1. TiWCu2Rh2 (Imm2): DFT-PBEsol volume of the unit cell 164.2 Å³, number of formula units Z 2